Q: What does DFT (r2SCAN) give for Ta2O3(SO3)2 [P21/c, No. 14]?
A: The unit cell volume (52 atoms) is 728.5 Å³.